First-principles data

## TiPtSi2 (space group Pmn2_1, No. 31)
PBEsol results
conventional cell volume: 113.3 Å³
number of atoms in the cell: 8

## Cd4S2SeTe (space group I-42m, No. 121)
Stillinger-Weber (force field) results
conventional cell volume: 442.7 Å³
number of atoms in the cell: 16
volume per atom: 27.67 Å³